Crystal  Space group  Functional  Result
SiGe  Pmma  GGA-PBE  conventional cell volume 87.90 Å³; number of formula units Z 2
rhombohedral ordered Ga₀.₂Al₀.₈As₀.₂Sb₀.₈  R3m  GGA-PBEsol  conventional cell volume (hexagonal axes, 30 atoms) 841.1 Å³
tetragonal HoCu₂Si₂  I4/mmm  GGA-PBEsol  conventional cell volume 152.1 Å³; number of atoms in the cell 10
orthorhombic Pb₂Si₂CGe₃  Cmm2  PET-MAD-S 1.6 (machine-learned potential)  conventional cell volume (16 atoms) 365.9 Å³; volume per atom 22.87 Å³
orthorhombic MnPtGe  Pnma  r²SCAN  conventional cell volume 194.0 Å³; number of formula units Z 4
rhombohedral Ca₃Pt₇Al₂  R3̄m  r²SCAN  conventional cell volume (hexagonal axes) 656.3 Å³; number of atoms in the cell 36
orthorhombic Ti₃MoN₂  C222  PET-OMat-S (machine-learned potential)  conventional cell volume (24 atoms) 301.3 Å³; volume per atom 12.55 Å³
orthorhombic DyAsS  Pnma  r²SCAN  conventional cell volume (12 atoms) 248.0 Å³
rhombohedral BaHfSb₂  R3̄m  OFR2  conventional cell volume (hexagonal axes) 374.2 Å³; number of formula units Z 3
rhombohedral MoGa  R3̄m  r²SCAN  conventional cell volume (hexagonal axes, Z = 3) 92.46 Å³
hexagonal LiTaO₂  P6₃/mmc  PET-OMAD-S (machine-learned potential)  conventional cell volume 75.00 Å³; number of formula units Z 2; volume per atom 9.375 Å³
orthorhombic Sc₂IrO₅  Cmcm  r²SCAN  conventional cell volume 412.8 Å³; number of atoms in the cell 32
tetragonal Y₂RuZnC  P4/mmm  GGA-PBEsol  conventional cell volume 92.25 Å³; number of atoms in the cell 5
trigonal HfTa₄NbC₆  P3m1  GGA-PBEsol  conventional cell volume (Z = 1) 133.9 Å³
iseite (Mn₂Mo₃O₈)  -  r2SCAN+U  conventional cell volume 300.0 Å³; number of atoms in the cell 26
hexagonal Zr₅Sn₃Si  P6₃/mcm  r²SCAN  conventional cell volume 383.4 Å³; number of formula units Z 2
orthorhombic CuIn₂  Fddd  r²SCAN  conventional cell volume (Z = 16) 946.1 Å³
trigonal PtPbCSn  P3m1  GGA-PBE  conventional cell volume (Z = 2) 174.2 Å³
trigonal InGa₅P₃As₃  P3m1  GGA-PBEsol  conventional cell volume 266.3 Å³; number of formula units Z 1
tetragonal Nb₅Bi₄  I4/m  r²SCAN  conventional cell volume 412.9 Å³; number of formula units Z 2
monoclinic Cs₄Sn₄BrCl₁₁  Pm  GGA-PBEsol  conventional cell volume 628.0 Å³; number of formula units Z 1
tetragonal MoRuRhAl  P4mm  PET-OMat-S (machine-learned potential)  conventional cell volume 56.65 Å³; number of atoms in the cell 4
rhombohedral SnB₂MoO₆  R3̄  GGA-PBEsol  conventional cell volume (hexagonal axes) 341.2 Å³; number of formula units Z 3; volume per atom 11.37 Å³
monoclinic Ba₂CaNpO₆  P2₁/c  r²SCAN  conventional cell volume 323.4 Å³; number of formula units Z 2